Simulation summary

MnP-type zirconium monotelluride in Pnma, orthorhombic by optB86b-vdW → conventional cell volume 194.7 Å³, number of formula units Z 4, volume per atom 24.34 Å³
ScInZn$_4$O$_7$ in P6$_3$/mmc, hexagonal by GGA-PBE → conventional cell volume 332.4 Å³, number of atoms in the cell 26
MoSnPtS6 in P3m1 by rev-vdW-DF2 → conventional cell volume 178.2 Å³, number of atoms in the cell 9, volume per atom 19.80 Å³
Rb$_2$SBr$_4$ in I4/mmm, tetragonal by r²SCAN → conventional cell volume (Z = 2) 529.6 Å³
Ba$_2$SSe in P4/mmm, tetragonal by OFR2 → conventional cell volume (4 atoms) 134.1 Å³, volume per atom 33.52 Å³
CuLaSrN$_2$ in Pnma, orthorhombic by r²SCAN → conventional cell volume 359.4 Å³, number of formula units Z 4
NiMgSi$_2$ in Cmcm, orthorhombic by r²SCAN → conventional cell volume 236.5 Å³, number of formula units Z 4
La2Mg4PtCu in Amm2 by r²SCAN → conventional cell volume (Z = 2) 375.2 Å³
BiGd$_2$O$_2$ in I4/mmm, tetragonal by BEEF-vdW → conventional cell volume 216.4 Å³, number of formula units Z 2, volume per atom 21.64 Å³
FeRuSe$_4$ in P2/m, monoclinic by LDA → conventional cell volume 99.59 Å³, number of atoms in the cell 6
D023 hafnium trialuminide by PET-MAD (a learned potential that was trained on r2SCAN), at its own relaxed structure and not DFT's → conventional cell volume 269.6 Å³, number of formula units Z 4, volume per atom 16.85 Å³
Al$_7$GaAg$_4$Na$_4$O$_{16}$ in P1, triclinic by HSE → conventional cell volume 407.4 Å³, number of formula units Z 1, volume per atom 12.73 Å³
Sc$_2$AsO$_2$ in I4/mmm, tetragonal by r²SCAN → conventional cell volume (Z = 2) 152.7 Å³, volume per atom 15.27 Å³
Sr$_4$PCl$_5$ in Immm, orthorhombic by r2SCAN+rVV10 → conventional cell volume 597.0 Å³, number of formula units Z 2
Al$_5$Mn in P$\bar{6}$2m, hexagonal by SCAN → conventional cell volume (6 atoms) 84.04 Å³
diarsenic pentoxide in Pnma, orthorhombic by HSE → conventional cell volume (28 atoms) 322.3 Å³